Crystal, Symmetry, Case, Theory, Remark, Result, experimental value
TiMoGe2, Imm2, -, PBEsol, -, lowest optical phonon at the zone centre (negative if imaginary) 64.72 cm⁻¹, -
KInTe2, I4/mcm, "(100) surface, 8.6 Å film", HSE06, -, calculated band gap 2.4 eV, -
Dy2O2S, "P63/mmc, hexagonal", temperature: 300, "Boltzmann equation in PET-OMat, on a structure that the potential relaxed and DFT didn't", -, "mean lattice thermal conductivity at 300 K by the Boltzmann equation in a learned potential 12.17 W/(m K); lattice thermal conductivity in its best direction at 300 K by the Boltzmann equation in a learned potential 14.19 W/(m K); lattice thermal conductivity in its worst direction at 300 K by the Boltzmann equation in a learned potential 8.11 W/(m K); ratio of the best direction's lattice thermal conductivity to the worst's at 300 K by the Boltzmann equation in a learned potential 1.75; mean lattice thermal conductivity with one isotope of each element at 300 K by the Boltzmann equation in a learned potential 12.30 W/(m K); mean width of the phonons, as a share of their frequency, at 300 K by the Boltzmann equation in a learned potential 1.20 %", -
LaAuS2, C2/m, -, r2SCAN+rVV10, -, nearest neighbours (Au–S) 2.29 Å; nearest neighbours (La–S) 2.89 Å, -
Ti3Ta2Ir3O, P63/mcm, (11-22) surface, PBEsol, -, surface energy 2.3 J/m², -
Na2ZnSi3O8, P21, -, r2SCAN, -, calculated band gap 4.7 eV, -
Sr2Pt4GaSi3 (strontium platinum gallium silicide), "P-4m2, tetragonal", -, r2SCAN, -, states at the Fermi level per eV per atom of its element (Sr 4d) 0.51; states at the Fermi level per eV per atom of its element (Pt 5d) 0.33; states at the Fermi level per eV per atom of its element (Ga 4s) 0.043; states at the Fermi level per eV per atom of its element (Ga 4p) 0.49; states at the Fermi level per eV per atom of its element (Si 3p) 0.49, -
Cs3AlTe3 (cesium aluminum telluride), "P21/c, monoclinic", -, r2SCAN+rVV10, -, mean Bader basin volume (Cs) 41.9 Å³; mean Bader basin volume (Al) 8.5 Å³; mean Bader basin volume (Te) 58.4 Å³, -
HfMo2Ga2 intermetallic, "P4/mbm, tetragonal", -, PBEsol, -, bulk modulus 189 GPa, -
chalcopyrite GaAgS2(102) slab, -, "outermost layer S, subsurface Ag2Ga2S2, from the bulk band edges", HSE06, -, surface ionization energy 6.5 eV, -
SnS2 (tin sulfide), "C2/m, monoclinic", -, HSE06+D3(BJ), -, calculated widest gap near the Fermi level 3.059 eV; calculated gap between filled and empty levels 3.059 eV, "SnS2 (2H, P-3m1): band gap 2.2 eV (indirect)"
9R perovskite BaSiO3, -, "Si vacancy, 6c site at fractional coordinates (0, 0, 0.38), growth optimized for forming this defect", r2SCAN with HSE06 band edges, -, formation energy with Fermi level at valence band top (charge -4) 8.02 eV, -
Rb2MgHF3, Immm, -, r2SCAN + spin-orbit coupling, -, valence spin splitting 0.00 meV; valence spin splitting coefficient α 0.00 eV Å; conduction spin splitting 0.00 meV; conduction spin splitting coefficient α 0.00 eV Å, -
Sn2Ge2SeSTe2, "Pm, monoclinic", -, HSE06, -, calculated band gap 0.8 eV, -
YFe2Br8, Cm, -, r2SCAN+U+rVV10, -, hole mass (along c) 12 m_e; hole mass (along b) 23 m_e, -
Tl3YO6 (thallium yttrium oxide), "Ia-3, cubic", (332) facet, r2SCAN, -, surface energy 0.8 J/m², -
Y2TeS2, "Immm, orthorhombic", n-type conduction, HSE06 + spin-orbit coupling, -, highest power factor over relaxation time (300 K) 13 ×10¹⁰ W/(m K² s); highest power factor over relaxation time (600 K) 39 ×10¹⁰ W/(m K² s); highest power factor over relaxation time (900 K) 67 ×10¹⁰ W/(m K² s), -
Cu2HgSnTeS3, Cm, electrons, r2SCAN + spin-orbit coupling, "The undoped crystal's own electrons and holes change the coefficient by 10 μV/K or more up to 10¹⁸ per cm³ at 300 K, up to 10¹⁹ at 600 K and up to 10²⁰ at 900 K, and the second set's often at heavier doping and lower temperature too. Those values hang on the gap, and on giving electrons and holes the same relaxation time. r2SCAN usually makes a gap too narrow. HSE06 gives these bands a gap of 0.51 eV", Seebeck coefficient at 900 K (doping 1e+18 per cm³) -68 μV/K; Seebeck coefficient at 900 K (doping 1e+19 per cm³) -82 μV/K; Seebeck coefficient at 900 K (doping 1e+20 per cm³) -116 μV/K, -
Cu2V2O7, Fdd2, at 300 K, r2SCAN, -, cubic forces at classical thermal displacements percent of harmonic 16, -
Ti2BN, "Cmcm, orthorhombic", -, r2SCAN, -, electron phonon coupling lambda 0.37; three lowest branches share of lambda 32 %; superconducting temperature 0.33 K; superconducting temperature anisotropic 2.0 K; superconducting temperature by McMillan's formula 0.39 K; superconducting temperature by Allen and Dynes formula 0.39 K, -
Ca2NF, Fd-3m, Mn on Ca's site, DD-RSH-CAM, -, transition level above valence band (-2/-3) 3.53 eV; transition level below conduction band (-2/-3) 0.33 eV, -
HfLaSbO6, "P-31c, trigonal", -, r2SCAN, -, field gradient Vzz (La) -3.64 ×10²¹ V/m²; field gradient's asymmetry (La) 0.00; quadrupole coupling size (La) 18.1 MHz; highest NQR line (La) 3.88 MHz; field gradient Vzz (Hf) 15.5 ×10²¹ V/m²; field gradient's asymmetry (Hf) 0.00, -
LiB6C, Amm2, at 600 K, r2SCAN, -, lattice thermal conductivity 21 W/(m K); isotopically pure lattice thermal conductivity 23 W/(m K); lattice thermal conductivity in 100 nm grains 13 W/(m K); lattice thermal diffusivity 4.9 mm²/s; isochoric heat capacity 4.37 MJ/(m³ K); heat capacity weighted anharmonic linewidth percent of frequency 1.5, -
Na4Fe3AlO8 (sodium iron aluminum oxide), "P1, triclinic", -, r2SCAN+U, -, electron effective mass 38.00 electron masses, -
ZnAsF5, "C2/c, monoclinic", -, r2SCAN, -, electron mass (at 6° from c) 2.1 m_e; electron mass (at 6° from the normal to the bc plane) 7.8 m_e; electron mass (along b) 12 m_e, -
SrAu2ZnSn intermetallic, "I-4m2, tetragonal", -, r2SCAN+SOC, -, volume 23 Å³ per atom, -
Ca5Bi3, P63/mcm, -, r2SCAN+rVV10, -, resistivity times mean free path along worst axis 474 ×10⁻¹⁶ Ω m²; spin polarisation of current 7 %, -
Ta2NbCo3Si3 (tantalum niobium cobalt silicide), "Imm2, orthorhombic", "(031) facet, non-spin-polarized", r2SCAN, may be polar, surface energy 2.7 J/m², -
Y3CuIn5 intermetallic, "P-62m, hexagonal", -, r2SCAN, -, formation energy -0.6 eV per atom, -
V2Ga intermetallic, "I4/mmm, tetragonal", -, PBEsol, -, density of states within about 0.2 eV of the Fermi level 0.905 states/eV per atom; mean Fermi velocity 2.692 10⁵ m/s; shear modulus (Hill average) 92.61 GPa; Young's modulus (Hill average) 235.7 GPa; elastic constant C11 256.2 GPa; elastic constant C12 160.6 GPa, -
La3Ir2PdSn3 intermetallic, "P-62m, hexagonal", -, r2SCAN, -, bulk modulus 103 GPa, -
MgAl2H8, P-3m1, holes, r2SCAN + spin-orbit coupling, -, highest power factor over relaxation time (300 K) 32 ×10¹⁰ W/(m K² s); highest power factor over relaxation time (600 K) 71 ×10¹⁰ W/(m K² s); highest power factor over relaxation time (900 K) 85 ×10¹⁰ W/(m K² s), -